trigonal intermetallic Mo2Zn9Al3 (#164), neutral zinc vacancy (next to 2 Mo and 8 Zn), 42-atom supercell, elemental reference states
functional: r2SCAN
E_form: 1.07 eV

tetragonal Fe6Ge2N (#123)
functional: r2SCAN
absorptive part of the interband relative permittivity at 0.5 eV: 56
absorptive part of the interband relative permittivity at 0.75 eV: 51
absorptive part of the interband relative permittivity at 1 eV: 36
absorptive part of the interband relative permittivity at 1.25 eV: 34
absorptive part of the interband relative permittivity at 1.5 eV: 32
absorptive part of the interband relative permittivity at 2 eV: 23